Computed values

At the AM05 level, ordered TiSi0.5Ge0.5 (space group C2/m, no. 12) shows a unit-cell volume (8 atoms) of 118.5 Å³.
At the rVV10 level, Pt3SeS3Te2 (space group P3m1, no. 156) shows a volume of the conventional unit cell of 194.3 Å³ and a number of formula units Z of 1.